{"compound": "Ca4Cu4Si3", "space_group": "Cmcm", "method": "r2SCAN", "mean Bader charge (Ca) [e]": 1.34, "mean Bader charge (Cu) [e]": -0.54, "mean Bader charge (Si) [e]": -1.07}
{"compound": "Ca₃Cu₃Ge", "space_group": "C2/m, no. 12", "method": "r2SCAN", "mean Bader charge (Ca) [e]": 1.33, "mean Bader charge (Cu) [e]": -0.99, "mean Bader charge (Ge) [e]": -1.02}
{"compound": "beta-ZrI₂", "method": "r²SCAN+rVV10", "mean Bader charge (Zr) [e]": 1.26, "mean Bader charge (I) [e]": -0.63}
{"compound": "Mg2Ir3Zn3", "space_group": "Amm2", "method": "r2SCAN", "mean Bader charge (Mg) [e]": 1.59, "mean Bader charge (Ir) [e]": -1.40, "mean Bader charge (Zn) [e]": 0.34}
{"compound": "BiCu₃Se₃", "space_group": "R-3, no. 148", "method": "r2SCAN", "mean Bader charge (Bi) [e]": 1.06, "mean Bader charge (Cu) [e]": 0.38, "mean Bader charge (Se) [e]": -0.74}
{"compound": "ScTeBr", "space_group": "Pmmn, no. 59", "method": "r²SCAN+rVV10", "mean Bader charge (Sc) [e]": 1.77, "mean Bader charge (Te) [e]": -1.09, "mean Bader charge (Br) [e]": -0.68}
{"compound": "Sc₆Ir₂O", "space_group": "P2₁/c, no. 14", "method": "r2SCAN", "mean Bader charge (Sc) [e]": 1.44, "mean Bader charge (Ir) [e]": -3.27, "mean Bader charge (O) [e]": -1.53}
{"compound": "Cs₂TaCl₄F₂", "space_group": "C2/m, no. 12", "method": "r²SCAN+rVV10", "mean Bader charge (Cs) [e]": 0.89, "mean Bader charge (Ta) [e]": 2.49, "mean Bader charge (Cl) [e]": -0.70, "mean Bader charge (F) [e]": -0.73}
{"compound": "Ni₃Zn₅", "space_group": "Cmmm, no. 65", "method": "r2SCAN", "mean Bader charge (Ni) [e]": -0.26, "mean Bader charge (Zn) [e]": 0.16}
{"compound": "Mg₂In₃Bi₄", "space_group": "C2/m, no. 12", "method": "r²SCAN+rVV10", "mean Bader charge (Mg) [e]": 1.42, "mean Bader charge (In) [e]": 0.20, "mean Bader charge (Bi) [e]": -0.86}
{"compound": "La₂MgPd₄Ga₃", "space_group": "P-4m2, no. 115", "method": "r2SCAN", "mean Bader charge (La) [e]": 1.57, "mean Bader charge (Mg) [e]": 1.48, "mean Bader charge (Pd) [e]": -1.18, "mean Bader charge (Ga) [e]": 0.02}
{"compound": "Na2FeSn(PO4)3", "space_group": "C2", "method": "r²SCAN+U", "mean Bader charge (Na) [e]": 0.90, "mean Bader charge (Fe) [e]": 2.08, "mean Bader charge (Sn) [e]": 2.77, "mean Bader charge (P) [e]": 3.90, "mean Bader charge (O) [e]": -1.53}
{"compound": "Cs₂AgVS₄", "space_group": "Fddd, no. 70", "method": "r²SCAN+rVV10", "mean Bader charge (Cs) [e]": 0.83, "mean Bader charge (Ag) [e]": 0.36, "mean Bader charge (V) [e]": 1.59, "mean Bader charge (S) [e]": -0.90}
{"compound": "Yb₄As₂O", "space_group": "I4/mmm, no. 139", "method": "r2SCAN", "mean Bader charge (Yb) [e]": 1.37, "mean Bader charge (As) [e]": -2.00, "mean Bader charge (O) [e]": -1.48}
{"compound": "CaAgIn", "space_group": "Pnma, no. 62", "method": "r2SCAN", "mean Bader charge (Ca) [e]": 1.38, "mean Bader charge (Ag) [e]": -1.01, "mean Bader charge (In) [e]": -0.38}
{"compound": "BaCoRuGe2", "space_group": "I-4m2", "method": "r2SCAN", "mean Bader charge (Ba) [e]": 1.28, "mean Bader charge (Co) [e]": -0.12, "mean Bader charge (Ru) [e]": -0.52, "mean Bader charge (Ge) [e]": -0.32}
{"compound": "AgAu₁₄Sn", "space_group": "P4/mmm, no. 123", "method": "r2SCAN", "mean Bader charge (Ag) [e]": 0.30, "mean Bader charge (Au) [e]": -0.09, "mean Bader charge (Sn) [e]": 0.90}
{"compound": "CaZn₁₀Ga₂", "space_group": "Fmmm, no. 69", "method": "r2SCAN", "mean Bader charge (Ca) [e]": 1.34, "mean Bader charge (Zn) [e]": -0.08, "mean Bader charge (Ga) [e]": -0.26}
{"compound": "Na2SrZn2O4", "space_group": "C2/m", "method": "r2SCAN", "mean Bader charge (Na) [e]": 0.87, "mean Bader charge (Sr) [e]": 1.54, "mean Bader charge (Zn) [e]": 1.15, "mean Bader charge (O) [e]": -1.39}
{"compound": "Co₃Ni₂", "space_group": "R-3m, no. 166", "method": "r2SCAN", "mean Bader charge (Co) [e]": 0.04, "mean Bader charge (Ni) [e]": -0.05}
{"compound": "Au₃GeBi", "space_group": "Imma, no. 74", "method": "r2SCAN", "mean Bader charge (Au) [e]": -0.38, "mean Bader charge (Ge) [e]": 0.53, "mean Bader charge (Bi) [e]": 0.60}
{"compound": "Nb₁₄IrPd", "space_group": "Cmmm, no. 65", "method": "r2SCAN", "mean Bader charge (Nb) [e]": 0.22, "mean Bader charge (Ir) [e]": -1.83, "mean Bader charge (Pd) [e]": -1.23}
{"compound": "Ag₅GeO₄", "space_group": "P2₁/c, no. 14", "method": "r2SCAN", "mean Bader charge (Ag) [e]": 0.48, "mean Bader charge (Ge) [e]": 2.38, "mean Bader charge (O) [e]": -1.19}
{"compound": "La₁₄Ru₃Pt₆", "space_group": "P3m1, no. 156", "method": "r2SCAN", "mean Bader charge (La) [e]": 1.22, "mean Bader charge (Ru) [e]": -1.74, "mean Bader charge (Pt) [e]": -1.98}